DFT results

Task: estimate the r2SCAN result for LaMgRhGe2 (I-4m2).
Answer: electronic density of states at the Fermi level N(EF) 0.35 per eV per atom

Q: What does r2SCAN give for tetragonal LaYNi2B2N2 (P4mm, No. 99)?
A: The electronic density of states at the Fermi level N(EF) is 0.41 per eV per atom.

Q: What does r2SCAN give for trigonal Ca2Zn6Sn (P-3m1, No. 164)?
A: The electronic density of states at the Fermi level N(EF) is 0.32 per eV per atom.

Task: estimate the r2SCAN result for cubic Ca6In2ON (Fm-3m, No. 225).
Answer: electronic density of states at the Fermi level N(EF) 0.61 per eV per atom

Q: What does r2SCAN give for Zr2BeAs (P21/m)?
A: The electronic density of states at the Fermi level N(EF) is 0.46 per eV per atom.

Q: What does r2SCAN give for Ca2NiAl4Si2 (I4/mmm)?
A: The electronic density of states at the Fermi level N(EF) is 0.32 per eV per atom.

Task: estimate the r2SCAN result for hexagonal Cs7O (P-6m2, No. 187).
Answer: electronic density of states at the Fermi level N(EF) 0.78 per eV per atom

Task: estimate the r2SCAN result for tetragonal MgIn11 (P4/mmm, No. 123).
Answer: electronic density of states at the Fermi level N(EF) 0.41 per eV per atom